When monoclinic palladium(II) disulfate (PdS2O7) (space group #14) is calculated with r2SCAN, the gap slope with pressure is 0.6 meV/GPa, the calculated gap slope with log volume is -0.02 eV, the calculated least direct gap slope with log volume is -0.08 eV, the log moment slope with log volume is 0.02 and the hydrostatic bulk modulus is 29.9 GPa. When triclinic C6H15BaO13P3 (space group #2) is calculated with r2SCAN+rVV10, the gap slope with pressure is -87.3 meV/GPa, the calculated gap slope with log volume is 2.34 eV, the calculated least direct gap slope with log volume is 2.36 eV and the hydrostatic bulk modulus is 26.8 GPa. We ran r2SCAN+rVV10 on orthorhombic lanthanum magnesium zinc telluride La2MgZnTe5 (space group #36) and found that its gap slope with pressure is -21.5 meV/GPa, its calculated gap slope with log volume is 1.13 eV, its calculated least direct gap slope with log volume is 0.84 eV and its hydrostatic bulk modulus is 52.5 GPa. We ran r2SCAN+rVV10 on monoclinic sulfur trioxide (SO3) (space group #14) and found that its gap slope with pressure is -11.2 meV/GPa, its calculated gap slope with log volume is 0.17 eV, its calculated least direct gap slope with log volume is -0.24 eV and its hydrostatic bulk modulus is 15.6 GPa. When monoclinic CuZnP2O7 (space group #5) is calculated with r2SCAN, the gap slope with pressure is -20.2 meV/GPa, the calculated gap slope with log volume is 2.20 eV, the calculated least direct gap slope with log volume is 2.44 eV, the log moment slope with log volume is 0.10 and the hydrostatic bulk modulus is 109 GPa. We ran r2SCAN on triclinic RbZnBP2O8 (space group #2) and found that its gap slope with pressure is 103 meV/GPa, its calculated gap slope with log volume is -3.55 eV, its calculated least direct gap slope with log volume is -3.67 eV and its hydrostatic bulk modulus is 34.7 GPa. We ran r2SCAN+U on SrMn2F6 (space group P-31m) and found that its gap slope with pressure is -3.8 meV/GPa, its calculated gap slope with log volume is 0.25 eV, its calculated least direct gap slope with log volume is -0.19 eV, its log moment slope with log volume is 0.00 and its hydrostatic bulk modulus is 64.0 GPa. We ran r2SCAN+rVV10 on monoclinic K2EuGeSe5 (space group #14) and found that its gap slope with pressure is 42.2 meV/GPa, its calculated gap slope with log volume is -1.19 eV, its calculated least direct gap slope with log volume is -1.21 eV, its log moment slope with log volume is 0.00 and its hydrostatic bulk modulus is 28.3 GPa. We ran r2SCAN+rVV10 on Ba3As4 (space group Fdd2) and found that its gap slope with pressure is -25.0 meV/GPa, its calculated gap slope with log volume is 0.93 eV, its calculated least direct gap slope with log volume is 0.93 eV and its hydrostatic bulk modulus is 37.1 GPa. When monoclinic potassium nitrite (KNO2) (space group #14) is calculated with r2SCAN, the gap slope with pressure is -136 meV/GPa, the calculated gap slope with log volume is 1.49 eV, the calculated least direct gap slope with log volume is 1.88 eV and the hydrostatic bulk modulus is 10.9 GPa. We ran r2SCAN on hexagonal samarium beryllium chromium sulfide Sm3BeCrS7 (space group #173) (remark: 4f levels left out; 4f moments left out) and found that its gap slope with pressure is -45.8 meV/GPa, its calculated gap slope with log volume is 2.86 eV, its calculated least direct gap slope with log volume is 2.92 eV, its log moment slope with log volume is 0.19 and its hydrostatic bulk modulus is 62.5 GPa. We ran r2SCAN on half-Heusler titanium cobalt antimonide (space group #216) and found that its gap slope with pressure is 9.0 meV/GPa, its calculated gap slope with log volume is -1.38 eV, its calculated least direct gap slope with log volume is -2.40 eV and its hydrostatic bulk modulus is 154 GPa. We ran r2SCAN on orthorhombic LiNdGeO4 (space group #60) (remark: 4f levels left out) and found that its gap slope with pressure is 42.2 meV/GPa, its calculated gap slope with log volume is -5.75 eV, its calculated least direct gap slope with log volume is -5.75 eV and its hydrostatic bulk modulus is 136 GPa. We ran r2SCAN on Ge7Si25 (space group P1) and found that its gap slope with pressure is -19.8 meV/GPa, its calculated gap slope with log volume is 1.81 eV, its calculated least direct gap slope with log volume is 1.65 eV and its hydrostatic bulk modulus is 91.6 GPa. When monoclinic Y2GeTe4 (space group #12) is calculated with r2SCAN+rVV10, the gap slope with pressure is -60.0 meV/GPa, the calculated gap slope with log volume is 2.28 eV, the calculated least direct gap slope with log volume is 2.60 eV and the hydrostatic bulk modulus is 38.0 GPa. When CuV4O11 (space group Cm) is calculated with r2SCAN, the gap slope with pressure is -9.7 meV/GPa, the calculated gap slope with log volume is 0.57 eV, the calculated least direct gap slope with log volume is 0.36 eV, the log moment slope with log volume is 0.12 and the hydrostatic bulk modulus is 58.4 GPa.